Simulation summary

Q: What does HSE06 hybrid DFT give for Gd3CuO6 (P-1)?
A: The total magnetic moment is 0.00 μB/formula unit.

Q: What does r²SCAN+U give for Mn2TiO6 (P-31m)?
A: The magnetic moment per formula unit is 0.00 μB.

Task: estimate the r²SCAN+rVV10 result for VGa2Al (I-4m2).
Answer: total spin moment 0.00 μB per formula unit

Q: What does r²SCAN+rVV10 give for Zn2(TeO3)Br2 (Pccn)?
A: The total magnetic moment is 0.00 μB per formula unit.

Q: What does AM05 give for Fe7Pt2Ni5 (P4/mmm) (remark: another spin order may be lower)?
A: The net moment is 22.61 μB per formula unit.

Q: What does DFT (PBE) give for Li2SnS3 (Cmc21)?
A: The magnetic moment per formula unit is 0.00 μB.

Q: What does r²SCAN+U+rVV10 give for RbCuCoBr5 (C2/c)?
A: The net moment is 0.00 μB per formula unit.

Q: What does r2SCAN meta-GGA give for Y2NiGaSn5 (Amm2)?
A: The total magnetic moment is 0.00 μB/formula unit.

Q: What does r2SCAN meta-GGA give for La3RuSn2 (Pnma)?
A: The magnetic moment is 0.00 μB per formula unit.

Task: estimate the r²SCAN+rVV10 result for UNiSbN (P4/nmm).
Answer: magnetic moment per formula unit 0.00 μB

Task: estimate the r2SCAN meta-GGA result for RbPdF6 (R-3).
Answer: net moment 1.00 μB/formula unit

Q: What does vdW-DF3-opt2 give for Bi2OS2 (P4/nmm)?
A: The net magnetic moment is 0.00 μB/formula unit.

Task: estimate the DFT (PBE) result for W2CoAl5 (P4/mmm) (remark: another spin order may be lower).
Answer: total magnetic moment per formula unit 1.63 μB

Task: estimate the r²SCAN+rVV10 result for Sb4O5Cl2 (P21/c).
Answer: total spin moment per formula unit 0.00 μB

Q: What does r2SCAN meta-GGA give for Mn2Si3O8 (P-4)?
A: The magnetic moment per formula unit is 0.00 μB.

Task: estimate the r2SCAN meta-GGA result for NaYGeO4 (Pnma).
Answer: total spin moment per formula unit 0.00 μB

Q: What does r²SCAN+U give for Fe13Ti7O30 (P1)?
A: The total spin moment per formula unit is 4.0 μB.

Q: What does r2SCAN meta-GGA give for Pa2Mo2O11 (Pmm2)?
A: The magnetic moment is 0.00 μB/formula unit.

Q: What does DFT (PBE) give for CaGaSiH (P3m1)?
A: The total spin moment is 0.00 μB/formula unit.

Q: What does r2SCAN meta-GGA give for BaCuCl (P4/nmm)?
A: The magnetic moment is 0.00 μB per formula unit.

Task: estimate the HSE06 hybrid DFT result for magnesium carbodiimide (R-3m).
Answer: total spin moment 0.00 μB/formula unit

Task: estimate the r2SCAN meta-GGA result for Li6RhH8 (Fm-3m).
Answer: net moment 0.00 μB/formula unit

Task: estimate the r²SCAN+U result for KCoF4 (C2/c).
Answer: net magnetic moment 0.00 μB/formula unit

Q: What does DFT-LDA give for MnPdPtCo (P4mm) (remark: another spin order may be lower)?
A: The net magnetic moment is 5.50 μB per formula unit.

Task: estimate the r²SCAN+rVV10 result for AgGaSeS (Cc).
Answer: total magnetic moment per formula unit 0.00 μB

Q: What does r2SCAN meta-GGA give for AgRh2O4 (P2/m)?
A: The net magnetic moment is 0.00 μB per formula unit.

Q: What does DFT (PBEsol) give for V3Fe4 (I4/mmm) (remark: doubtful; another spin order may be lower)?
A: The total magnetic moment is 6.05 μB per formula unit.

Task: estimate the r2SCAN meta-GGA result for Ti3VIr2 (P-3m1).
Answer: magnetic moment per formula unit 0.98 μB

Q: What does r²SCAN+U give for LiInNpBr6 (P-31c)?
A: The net moment per formula unit is 0.00 μB.

Task: estimate the rev-vdW-DF2 result for NbMoSe (P4/nmm).
Answer: net moment 0.00 μB/formula unit

Task: estimate the r2SCAN meta-GGA result for Zn35NbO36 (Cm).
Answer: total spin moment 0.00 μB per formula unit

Q: What does r²SCAN+rVV10 give for Li3SbO4 (P2/c)?
A: The total magnetic moment per formula unit is 0.00 μB.